DFT (r2SCAN) predicts that KNaB10C2 (P4/nmm) has a net magnetization of 0.0 μB/atom.
hybrid DFT (HSE06) predicts that CsRbP2H4 (Pm) has a ΔE_f of -0.3 eV atom⁻¹.
DFT (PBEsol) predicts that B2NP (P-4m2) (-0.5% uniaxial strain parallel to [001]) has a stiffness matrix element C33 of 505.2 GPa, a stiffness matrix element C44 of 250.8 GPa, a ΔE vs. the undeformed cell of 0.316 meV atom⁻¹, a tension-positive uniaxial stress of -2.265 GPa, a VRH Poisson's ratio of 0.148 and a longitudinal wave velocity of the polycrystalline aggregate of 12.72 km/s.
HSE06 with spin-orbit coupling gives Mg2Ga2Se4S (P-3m1) a signed inversion gap at the HSE06 level (positive if normal, negative if inverted) of 1.40 eV, an E_g (HSE06+SOC) of 1.40 eV and a topological energy gap from the HSE06 hybrid functional of 0.00 eV.
DFT (PBEsol) predicts that LuCo3B2 (P6/mmm) has a density of states within about 0.4 eV of the Fermi energy of 0.644 states/eV per atom, a G_H of 137.8 GPa, an aggregate Young's modulus Y (VRH) of 345.9 GPa, a stiffness matrix element C11 of 423.7 GPa, a stiffness matrix element C12 of 108.8 GPa and a stiffness matrix element C13 of 175.5 GPa.
DFT (PBE) gives CrCl2 (I4/mmm) a theoretical smallest direct band-gap energy E_g,dir of 1.43 eV.
DFT (r2SCAN) predicts that IrAuCd2H2 (P4/mmm) has a density of 12.89 g cm⁻³, a cohesive energy of 2.88 eV atom⁻¹ and a Fermi-level density of states of 0.21 per eV per atom.
PET-OMat-S (machine-learned potential) predicts that antifluorite Li2Se has an average lattice thermal conductivity at 300 K of 8.572 W m-1 K-1 and an average κ_L at 300 K (isotopically pure) of 9.185 W m-1 K-1.
GLLB-SC predicts that fluorite CdF2 (Fm-3m) (at 5 GPa) has a hole eff. mass (directional harmonic avg.) of 1.071 m_e.
DFT (r2SCAN) predicts that Gd2MnOs3 (P63/mmc) has a density of 14.38 g cm⁻³, an energy relative to competing phases of -64 meV atom⁻¹, a cohesive energy of 6.20 eV atom⁻¹ and a Fermi-level density of states of 0.64 per eV per atom.
DFT (r2SCAN) predicts that cubic ZrAl3 has a r2SCAN square-wire resistivity ρ (w = 8 nm, T = 300 K) of 21.8 μΩ-cm.
DFT (r2SCAN) predicts that LiSrWN3 (Cc) has a density of 5.82 g cm⁻³, an energy relative to competing phases of 17 meV atom⁻¹ and a cohesive energy of 5.25 eV atom⁻¹.
r²SCAN+D4 predicts that beta-Zn2(SeO3)Cl2 has a lowest Γ-point optical vibrational wavenumber of 40 cm⁻¹, a highest optical phonon frequency for q → 0 including the nonanalytic term of 832 cm⁻¹ and a lowest principal static relative permittivity of 5.99.
DFT (r2SCAN) gives EuPdPt (Imma) a density of 12.94 g cm⁻³, an energy relative to competing phases of -9 meV atom⁻¹, a cohesive energy of 4.90 eV atom⁻¹ and a Fermi-level density of states of 0.85 per eV per atom.
DFT (r2SCAN) predicts that the (20-21) face of Ti2AlN MAX phase has a surface formation energy of 2.3 J/m^2.
DFT (r2SCAN) predicts that MnGaSi (P4/nmm) has a density of 7.01 g cm⁻³, an energy relative to competing phases of 91 meV atom⁻¹ and a cohesive energy of 3.71 eV atom⁻¹.
the Bethe-Salpeter equation (on r²SCAN's bands) predicts that Cs2BaHg2F4 (C2/m) has an energy offset ΔE of the lowest optically bright exciton from the lowest singlet state of 0.000 meV and an energy spacing from the lowest singlet exciton (S_1) to the first nondark one of 0.000 meV.
DFT (r²SCAN) predicts that MgMn(CO3)2 (R-3) (start: r²SCAN) has an E_g (r2SCAN starting point of G0W0) of 3.68 eV.
DFT (r2SCAN) gives B9C2N9 (P3m1) a net magnetization of 0.0 μB/atom.
DFT (r2SCAN) predicts that Na3AlTi2O6 (C2/m) has a theoretical smallest direct band-gap energy E_g,dir of 0.21 eV.
DFT (PBEsol) gives ZrHfSiO6 (P2) (P = 1 GPa) a maximum first-shell O–neighbour separation r_max of 1.943 angstrom and a (V − V_0)/V_0 of -1.190 %.
DFT (PBEsol) predicts that B2 LiMg (Pm-3m) has a density of states within about 0.2 eV of the Fermi energy of 0.414 states/eV per atom, a mean Fermi velocity ⟨v_F⟩ of 9.164 10⁵ m/s, a G_H of 17.40 GPa, an aggregate Young's modulus Y (VRH) of 42.83 GPa, a stiffness matrix element C11 of 36.98 GPa and a stiffness matrix element C12 of 21.28 GPa.
r²SCAN+rVV10 gives In2TeSe4 (I4/m) a net magnetization of 0.0 μB/atom.
r²SCAN+U predicts that CrO (C2/m) has a saturation magnetisation μ_0M_s of 0.00 T and a ferromagnetic stabilization energy relative to the lowest competing magnetic order of -186 meV per magnetic atom.